First-principles data

film of Mg(0001) (P6_3/mmc) on ScSi(010) (Cmcm) by r²SCAN+rVV10 → work of separation 1.36 J m-2, minimum distance across the interface d_min 2.77 Å, work function of Mg minus that of ScSi 1.21 eV
film of V2B3(010) (Cmcm) on HfO2(100) (P4_2/nmc) by r²SCAN+rVV10 (remark: this method failed a lab check: work of separation) → work of separation 2.50 J m-2
film of Sr2B2O5(101) (P2_1/c) on Al2O3(01-12) (R-3c) by r²SCAN+rVV10 → work of separation 1.22 J m-2, minimum distance across the interface d_min 1.83 Å, interface dipole potential step ΔV -4.14 eV
Im-3m Mo(110) on Pbcn AlTaO4(010) by r²SCAN+rVV10 (remark: this method failed a lab check: work of separation) → work of separation 1.72 J m-2
I4/mcm Nb5Si3(110) on Pm-3m CsPbCl3(110) by r²SCAN+rVV10 (remark: this method failed a lab check: work of separation) → work of separation 1.34 J m-2
film of LaCuO3(01-12) (R-3c) on SrWO4(001) (I4_1/a) by r²SCAN+rVV10 (remark: this method failed a lab check: work of separation) → work of separation 1.16 J m-2
Cm ScAl3N4(010) [wurtzite (11-20)] on Pna21 ZnGeN2(010) by r²SCAN+rVV10 → work of separation 4.22 J m-2, minimum distance across the interface d_min 1.86 Å, interface dipole potential step ΔV -1.65 eV
I41/amd NbBO4(100) on Fm-3m Rb2Se(111) by r²SCAN+rVV10 → work of separation 0.27 J m-2, minimum distance across the interface d_min 2.88 Å, interface dipole potential step ΔV 2.23 eV
I-42d ZnGeAs2(110) on Cmcm Sr2Ta2O7(010) by r²SCAN+rVV10 → work of separation 0.685 J m-2, minimum distance across the interface d_min 2.02 Å, interface dipole potential step ΔV 1.43 eV
film of MgCu2(111) (Fd-3m) on BaF2(111) (Fm-3m) by r²SCAN+rVV10 (remark: this method failed a lab check: work of separation) → work of separation 0.54 J m-2
film of Ba3GeO(010) (Pnma) on CdO(100) (Fm-3m) by r²SCAN+rVV10 → work of separation 1.04 J m-2, minimum distance across the interface d_min 2.26 Å
film of Ni2Ge(101) (Pnma) on AgInSe2(110) (I-42d) by r²SCAN+rVV10 (remark: this method failed a lab check: work of separation) → work of separation 1.38 J m-2
film of NaLuS2(0001) (R-3m) on Bi2O2Se(101) (I4/mmm) by r²SCAN+rVV10 → work of separation 1.09 J m-2, minimum distance across the interface d_min 2.28 Å, interface dipole potential step ΔV -1.65 eV
Fm-3m CaF2(110) on Pn-3m Ag2O(110) by r²SCAN+rVV10 → work of separation 0.999 J m-2, minimum distance across the interface d_min 2.33 Å, interface dipole potential step ΔV -0.222 eV
P4mm BaTiO3(100) on P21/c Ag2SiS3(001) by r²SCAN+rVV10 → work of separation 0.62 J m-2, minimum distance across the interface d_min 2.38 Å, interface dipole potential step ΔV -0.84 eV
film of W(110) (Im-3m) on SrAl4O7(001) (C2/c) by r²SCAN+rVV10 (remark: this method failed a lab check: work of separation) → work of separation 2.07 J m-2
film of As(0001) (R-3m) on AgI(110) (F-43m) by r²SCAN+rVV10 (remark: this method failed a lab check: work of separation) → work of separation 0.175 J m-2
film of Ir(111) (Fm-3m) on ErSb(100) (Fm-3m), coincidence cell 2 by r²SCAN+rVV10 → work of separation 2.80 J m-2, minimum distance across the interface d_min 2.63 Å, work function of Ir minus that of ErSb 1.50 eV
film of Rh(110) (Fm-3m) on Bi4Si3O12(110) (I-43d) by r²SCAN+rVV10 (remark: this method failed a lab check: work of separation) → work of separation 1.31 J m-2
R-3m Bi2GeTe4(0001) on F-43m InP(111)B by r²SCAN+rVV10 → work of separation 0.43 J m-2, minimum distance across the interface d_min 3.16 Å
P63/mmc Re(0001) on P6/mmm YB2(10-11) by r²SCAN+rVV10 → work of separation 3.94 J m-2, minimum distance across the interface d_min 2.18 Å, work function of Re minus that of YB2 1.77 eV
film of Ni3Se2(10-11) (R32) on AlNbO4(001) (C2/m) by r²SCAN+rVV10 (remark: this method failed a lab check: work of separation) → work of separation 0.41 J m-2
film of Ag(111) (Fm-3m) on SeO2(100) (P4_2/mbc) by r²SCAN+rVV10 (remark: this method failed a lab check: work of separation) → work of separation 0.360 J m-2
CuZn(110) deposited on MoB2(01−12) (rhombohedral MoB2 structure) by r²SCAN+rVV10 → work of separation 2.93 J m-2, work of adhesion (limited to the metal's work of cohesion) 2.93 J m-2, contact angle (CA) 35 °, interface distance d_int 1.85 Å